Calculated properties

- SnO2(100) deposited on ilmenite-type CaSnO3(10-14), lattice match 2: r²SCAN+rVV10 with HSE06 band edges valence band lineup (SnO2 measured from CaSnO3) -0.288 eV, conduction band lineup (SnO2 measured from CaSnO3) -2.24 eV
- barium molybdenum oxide BaMo6O12 [R-3]: HSE06 theoretical band gap 2.37 eV
- BaPdPtGa5 [Imm2]: r²SCAN (ρλ)_max (worst transport axis) 24.5 ×10⁻¹⁶ Ω m²
- scandium nickel carbide ScNi3C [Pm-3m]: r²SCAN L* (CIELAB colour) 70, CIE a* 0.00, CIELAB b* 1, metric chroma C*_ab 1
- scandium nickel gallium boride Sc2Ni5GaB2 [P4/mbm]: r²SCAN partial DOS of Sc 3d states at E_F per eV and Sc atom 0.61, partial DOS of Ni 3d states at E_F per eV and Ni atom 0.60, partial DOS of Ga 4s states at E_F per eV and Ga atom 0.050, partial DOS of Ga 4p states at E_F per eV and Ga atom 0.24, partial DOS of B 2p states at E_F per eV and B atom 0.37
- CsIO3 [Pmn21], for T = 300 K: r²SCAN phonon frequency below which 50% of the heat is carried 37 cm-1, phonon frequency below which 90% of the heat is carried 85 cm-1
- potassium manganese scandium fluoride KMnScF6 [P-31c]: r²SCAN+U saturation magnetization 0.39 T
- rubidium nickel oxide Rb2NiO2 [I4/mmm]: Boltzmann equation in r²SCAN+U mode-averaged phonon linewidth normalized by frequency at 300 K in r2SCAN with a Hubbard U correction 8.5 %
- TmBi2O4Cl [P4/mmm]: r²SCAN (remark: 4f levels left out) convex hull distance ΔE_hull 0.0 meV/atom, density 8.68 g/cc, formation energy per atom including spin-orbit coupling -2.177 eV per atom
- BiGa3(BO3)4 [R32]: r²SCAN α_e 3.40, e⁻ polaron binding energy 215 meV, effective mass of the electron polaron 2.4 mₑ, hole Fröhlich coupling constant 4.80, hole polaron binding energy 305 meV, averaged LO-phonon energy E_LO 61 meV
- LaOSe [Cmce], for T = 600 K: r²SCAN median group velocity v_g of the heat carriers in the most thermally resistive direction 1.9 km s⁻¹, median τ_ph (heat carriers, lowest-κ direction) 5.7 ps
- intermetallic Co2Pd2Ni3 [Imm2]: SOGGA density of states within about 0.2 eV of the Fermi energy 1.146 states/eV per atom, near-E_F spin polarization -74.29 %, largest on-site spin moment 1.884 μ_B
- NbPt2Cu [P4/mmm]: r²SCAN (ρλ)_max (worst transport axis) 10.8 ×10⁻¹⁶ Ω m²
- intermetallic CePdAl [P-62m]: r²SCAN ħω_p 2.59 eV, Fermi-surface rms average of v_F 2.08 ×10⁵ m/s, product of electrical resistivity ρ and carrier mean free path λ 19.9 ×10⁻¹⁶ Ω m², ω_p,min 2.17 eV, maximum Drude plasma frequency 3.28 eV, ρλ product along the best axis 12.4 ×10⁻¹⁶ Ω m²
- yttrium aluminum arsenide Y5Al2As [I4/mcm]: r²SCAN interband part of Im ε(ω) at a photon energy of 3 eV 9.8, interband part of Im ε(ω) at a photon energy of 5 eV 7.8
- intermetallic SrMg9Ga2 [I41/amd]: r²SCAN (remark: metallic, and in good metals electrons carry most of the heat) K/G 1.76, longitudinal wave speed c_L 5.13 km s⁻¹, shear wave velocity 2.91 km s⁻¹, average elastic wave velocity v_m 3.24 km s⁻¹, Debye characteristic temperature 338 K, minimal lattice thermal conductivity (k_min) 0.75 W/m·K
- γ-MnP4: r²SCAN (remark: signs depend on the cell's orientation) NLO coefficient d33 95.6 pm/V, NLO coefficient d13 57.3 pm/V, NLO coefficient d11 35.9 pm/V, NLO coefficient d32 18.0 pm/V, NLO coefficient d12 6.67 pm/V, NLO coefficient d31 0.32 pm/V
- Zr2PS2 [R-3m]: r²SCAN+rVV10 bare conduction-electron plasma energy E_p 3.55 eV, minimum unscreened plasma energy over polarizations 1.17 eV, energy of the lowest-lying plasmon 8.31 eV, threshold photon energy ħω_ib for interband absorption 0.68 eV, plasmonic figure of merit −ε′/ε″ at 633 nm 0.02, solar absorptance α_s (opaque) 59 %
- Rb4OIBr [Cmcm]: r²SCAN+rVV10 shifted to the HSE06 gap refractive index n along [100] at λ = 589 nm 1.69, RI at 589 nm (along b) 1.74, refractive index along the c axis at 589 nm 1.69
- barium strontium rhodium germanide BaSrRhGe [R3m], Ca atom occupying a Sr lattice site, site fraction 1/7: PET-OMat-S (machine-learned potential) ΔE_sub -0.05 eV
- gadolinium lanthanum oxide GdLaO3 [P63/mmc]: HSE06 theoretical band gap 3.94 eV
- yttrium osmium bromide Y4OsBr4 [C2/c]: r²SCAN and r²SCAN+rVV10 static k value 13.4
- Tl2NpCl4F2 [C2/m]: r²SCAN+rVV10 spin splitting between the valence band edges 0.96 eV, spin splitting between the conduction band edges 0.38 eV
- potassium sodium manganese fluoride K2NaMnF6 [I4/mmm]: r²SCAN+U cell volume per atom 14.2 Å³ per atom